First-principles data

When As substituting for O (next to 2 Ti) in BaTiO3 in Amm2 (1 in 24) is calculated with DFT (LDA), the calculated gap between filled and empty levels is 0.000 eV. We ran DFT-HSE06 on a neutral Ge vacancy in VGeO4 in I-4 (30-atom cell) and found that its calculated gap between filled and empty levels is 3.031 eV, its net spin moment of the cell is 1 μB and its largest spin moment on one atom is 0.800 μB. We ran DFT-r2SCAN on a neutral Sb-site vacancy (site 2 of 5) in Ga$_2$Al$_4$AsSb$_5$ in P3m1 (36-atom supercell) and found that its calculated gap between filled and empty levels is 0.000 eV. We ran r2SCAN0 on Bi incorporated on the Ta sublattice (site 3 of 3) in Ta$_3$Nb$_2$V$_2$N$_7$ in P3m1 (doped with 16.7% bismuth) and found that its calculated gap between filled and empty levels is 0.000 eV, its net spin moment of the cell is 0.000 μB and its largest spin moment on one atom is 0.034 μB. We ran DFT-HSE06 on Ta incorporated on the Hf sublattice in BaHfN$_2$ in P4/nmm (substitution level 1/8) and found that its calculated gap between filled and empty levels is 0.000 eV. When In incorporated on the Mg sublattice (next to 3 Se and 1 Te) in Mg$_2$Cd$_4$Se$_3$Te$_3$ in Cm (substitution level 1/6) is calculated with DFT (LDA), the calculated gap between filled and empty levels is 0.000 eV. When Ga substituting for Hg in CdHg2Te3 in I-4m2 (1 in 10) is calculated with r2SCAN+D3(BJ)-ATM, the calculated gap between filled and empty levels is 0.000 eV. When N incorporated on the C sublattice in Sc$_4$CSn$_2$ in I4/mmm (substitution level 1/5) is calculated with DFT (LDA), the calculated gap between filled and empty levels is 0.000 eV. When a neutral Ga-site vacancy (site 5 of 5) in Ga$_5$Al$_2$As$_6$Sb in R3m (42-atom supercell) is calculated with DFT-PBEsol (remark: doubtful: it relaxed to a cell whose proportions differ from the given one's by over 8%), the calculated gap between filled and empty levels is 0.000 eV. When Pb substituting for Sn (site 5 of 5) in Sn5Ge8C in Cm (1 in 15) is calculated with DFT-r2SCAN, the calculated gap between filled and empty levels is 0.000 eV. We ran DFT (LDA) on Si incorporated on the Al sublattice (next to 1 As and 3 P) in Ga$_2$AlPAs$_2$ in P3m1 (substitution level 1/8) and found that its calculated gap between filled and empty levels is 0.000 eV. We ran DFT-HSE06 on K$_2$CdPbO$_4$ in P2/m and found that its calculated gap between filled and empty levels is 2.142 eV. When HgZn$_4$S$_2$Te$_3$ in R3m is calculated with DFT (LDA), the calculated gap between filled and empty levels is 0.000 eV. When Ge incorporated on the Al sublattice (site 2 of 3) in In$_4$Al$_3$P$_3$As$_4$ in Cm (substitution level 1/9) is calculated with DFT-HSE06, the calculated gap between filled and empty levels is 0.000 eV. We ran TM on Si substituting for Te (3-fold site) in rhombohedral Sb2Te3 in R-3m (4.76% Si) and found that its calculated gap between filled and empty levels is 0.000 eV. When Co incorporated on the Si sublattice (site 3 of 4) in SiGe in R3 (substitution level 1/24) is calculated with AM05 (remark: doubtful: the moment doesn't fit the electron count, so bands are partly filled on this k-mesh), the calculated gap between filled and empty levels is 0.000 eV. When Ir incorporated on the Ti sublattice in LiNbO3-type zinc metatitanate in R3c (substitution level 1/8) is calculated with DFT-HSE06, the calculated gap between filled and empty levels is 1.623 eV and the net spin moment of the cell is 1 μB. When a neutral In-site vacancy in In$_2$GaP$_2$As in I$\bar{4}$m2 (30-atom supercell) is calculated with WC, the calculated gap between filled and empty levels is 0.000 eV. We ran DFT-HSE06 on Cl substituting for Te (site 5 of 5) in Zn8Se3Te5 in P3m1 (1 in 15) and found that its calculated gap between filled and empty levels is 0.000 eV. When P substituting for Si (site 3 of 5) in Ge3Si5 in P2/m (1 in 20) is calculated with SG4, the calculated gap between filled and empty levels is 0.000 eV. We ran DFT-HSE06 on a neutral Ir vacancy in Ir3In7 in Im-3m (40-atom cell) and found that its calculated gap between filled and empty levels is 0.000 eV. When Pb incorporated on the Si sublattice (site 1 of 9) in SnGe$_6$Si$_9$ in Pm (substitution level 1/18) is calculated with DFT-r2SCAN, the calculated gap between filled and empty levels is 0.096 eV. When a neutral Br vacancy (4-fold site) in a sheet of Y2OBr2 (20-atom cell) is calculated with AM05, the calculated gap between filled and empty levels is 0.000 eV. When Ga$_8$PGeAs$_5$Sb in P1 (distant pair) is calculated with DFT-PBEsol, the calculated gap between filled and empty levels is 0.000 eV.